Computed values

| formula | symmetry | method | result |
|---|---|---|---|
| SnScY | I4/mmm, tetragonal | r²SCAN | volume of the conventional unit cell (Z = 4) 319.1 Å³ |
| SnGe5Si2 | Cmm2 | vdW-DF2 | volume of the conventional unit cell 424.8 Å³; number of formula units Z 2 |
| α-cristobalite GeO2 | P41212, tetragonal | LDA | volume of the conventional unit cell (12 atoms) 155.0 Å³ |
| In3NiMg3Ge2 | P-62m, hexagonal | MACE-MPA-0 (machine-learned potential) | volume of the conventional unit cell (Z = 1) 182.7 Å³ |
| NbSi5Mo2Ru4 | I4/mmm, tetragonal | r²SCAN | volume of the conventional unit cell 322.1 Å³; number of atoms in the cell 24 |
| HfRh5 | Cmmm | PBEsol | volume of the conventional unit cell (12 atoms) 172.4 Å³ |
| Hg2SeTe | R3m, rhombohedral | PBEsol | volume of the conventional unit cell (hexagonal axes) 762.5 Å³; number of formula units Z 6; volume per atom 31.77 Å³ |
| MgYRh2Si2 | C2/m | r²SCAN | volume of the conventional unit cell (12 atoms) 201.5 Å³ |